First-principles data

tetragonal NiFeZr2Sb2 (I-42d, No. 122), temperature: 600, doping: 21 | scattering in proportion to the density of states in r2SCAN with spin-orbit coupling | Seebeck coefficient at 600 K and an electron concentration of 10²¹ cm⁻³ with a scattering rate proportional to the density of states -52 μV K⁻¹ | thermoelectric power for 10²¹ holes/cm³ at 600 K assuming a relaxation time inversely proportional to the density of states 180 μV K⁻¹